r2SCAN+rVV10 run on IrCs₂Cl₂F₄ (I4/mmm) finished: electron density-of-states effective mass = 9.4 m_e, CB effective density of states at 300 K = 7.2e+20 cm^-3, CB1–CB2 separation within the CBM spin channel = 2.13 eV, energy of the opposite-spin conduction band minimum above the CBM = 1.77 eV, effective hole mass = 4.1 m_e, valence band DOS mass = 4.2 m_e
r2SCAN run on Be₂Tl₃KF₈ (P-3m1) finished: electron density-of-states effective mass = 1.2 m_e, CB effective density of states at 300 K = 3.4e+19 cm^-3, CB1–CB2 separation = 0.88 eV, effective hole mass = 3.1 m_e, valence band DOS mass = 11 m_e, valence-band effective DOS at 300 K = 9.6e+20 cm^-3
r2SCAN run on KBr2F11 (I4/mcm) finished: electron density-of-states effective mass = 3.6 m_e, CB effective density of states at 300 K = 1.7e+20 cm^-3, CB1–CB2 separation = 0.13 eV, effective hole mass = 40 m_e, valence band DOS mass = 28 m_e, valence-band effective DOS at 300 K = 3.7e+21 cm^-3
r2SCAN+rVV10 run on SnK₂Te₃ (Cmce) finished: electron density-of-states effective mass = 0.60 m_e, CB effective density of states at 300 K = 1.2e+19 cm^-3, CB1–CB2 separation = 0.41 eV, effective hole mass = 1.5 m_e, valence band DOS mass = 4.3 m_e, valence-band effective DOS at 300 K = 2.2e+20 cm^-3